DFT results

## amorphous Hf0.7Nb0.3O2.15 on monolayer WS2
r2SCAN with hybrid band edges results
remark: a learned potential made the glass; this method failed its lab check
electron barrier: 0.99 eV
hole barrier: 2.493 eV

## MgCdBe4Te6 in P3m1
PBEsol results
mean electron effective mass: 0.39 electron masses